Calculated properties

With r²SCAN shifted to the HSE06 gap, we obtain for Co1 Ir1 K1 S3 (P2₁/m, monoclinic) a calculated onset above band gap of 0.01 eV, an onset of direct absorption at 10 per μm of 2.43 eV, a direct absorption at 589 nm of 0.00 per μm and an efficiency of an ideal solar cell 0.5 μm thick by direct absorption of 19.1 %. With DFT (PBEsol), we obtain for Al3 In3 N3 P2 Sb1 (Pmm2, orthorhombic) (+1% biaxial strain in the (100) plane, other dimensions held) a density of states within about 0.4 eV of the Fermi level of 0.262 states/eV per atom, an energy relative to the unstrained cell of 2.123 meV/atom and a mean in-plane stress, positive in tension of 2.032 GPa. Calculations on Ag8 Ga3 (C2/m, monoclinic) with r2SCAN meta-GGA yield a volume of 16.9 Å³ per atom. With r²SCAN+rVV10, we obtain for the (211) surface plane of silver (Fm-3m, cubic) a work function of 4.27 eV. As measured, Ag (Fm-3m) has a work function of 4.26 eV (pure bulk).